Q: What does PBEsol give for Sn$_{2}$CuCoHf$_{2}$ [P3m1]?
A: The unit-cell volume is 106.7 Å³ and the number of formula units Z is 1.

Q: What does PET-OMat-S (machine-learned potential) give for powellite (MoCaO$_{4}$)?
A: The unit-cell volume is 322.6 Å³, the number of atoms in the cell is 24 and the volume per atom is 13.44 Å³.

Task: estimate the PBEsol result for CaI$_{2}$ [Pnnm].
Answer: unit-cell volume (6 atoms) 239.3 Å³ and volume per atom 39.88 Å³

Q: What does r2SCAN give for Sn$_{2}$SrAs$_{2}$ [R-3m]?
A: The unit-cell volume (hexagonal axes, Z = 3) is 420.1 Å³.

Q: What does r2SCAN give for CdRu$_{2}$Sc$_{3}$ [P4/mmm]?
A: The unit-cell volume (Z = 1) is 109.1 Å³.

Task: estimate the r2SCAN+U result for RuNiSr$_{2}$O$_{6}$ [Fm-3m].
Answer: unit-cell volume (Z = 4) 481.2 Å³ and volume per atom 12.03 Å³

Task: estimate the PBEsol result for InHfTaC [P-6m2].
Answer: unit-cell volume 128.5 Å³ and number of atoms in the cell 8

Task: estimate the r2SCAN result for NiCd6 [R-3m].
Answer: unit-cell volume (hexagonal axes) 405.5 Å³, number of formula units Z 3 and volume per atom 19.31 Å³

Q: What does HSE06 give for CaCu2SiS4 [I-42m]?
A: The unit-cell volume (Z = 2) is 319.9 Å³.

Task: estimate the r2SCAN result for GaV$_{4}$Ta$_{4}$Ge$_{3}$ [P2/m].
Answer: unit-cell volume (12 atoms) 180.3 Å³

Task: estimate the PET-OMat-S+D3(BJ) (machine-learned potential) result for Y$_{4}$Sb$_{2}$Te$_{3}$ [P-43m].
Answer: unit-cell volume (Z = 1) 351.5 Å³ and volume per atom 39.05 Å³

Q: What does PBEsol give for Mg4GaSn [P4/mmm]?
A: The unit-cell volume is 143.2 Å³ and the number of atoms in the cell is 6.

Q: What does vdW-DF-C09 give for half-Heusler ScPdSb [F-43m]?
A: The unit-cell volume is 252.5 Å³, the number of formula units Z is 4 and the volume per atom is 21.04 Å³.

Task: estimate the EAM (force field) result for Zr2Co2Ni [Immm].
Answer: unit-cell volume (Z = 2) 150.8 Å³

Q: What does PBEsol give for L12 SnNi$_{3}$?
A: The unit-cell volume (4 atoms) is 49.73 Å³ and the volume per atom is 12.43 Å³.

Q: What does PBEsol give for ScBiO$_{3}$ [Pm-3m]?
A: The unit-cell volume is 64.99 Å³ and the number of formula units Z is 1.